r2SCAN meta-GGA gives Zn4SSe2Te (I-42m, No. 121) (-1% uniaxial strain along [001]) a unit-cell parameter a of 5.732 Å, a lattice parameter c of 11.28 Å, a mass per unit volume of 5.190 g/cm³, a nearest-neighbor distance averaged over all atoms of 2.410 Å, a minimum first-shell coordination distance d_min of Te of 2.610 Å and a longest Te–neighbour distance in the first coordination sphere of 2.610 Å.

r2SCAN meta-GGA gives Ga5As2Sb3 (Cm) a unit-cell parameter a of 7.295 Å, a b-axis length of 4.212 Å and a lattice parameter c of 17.37 Å.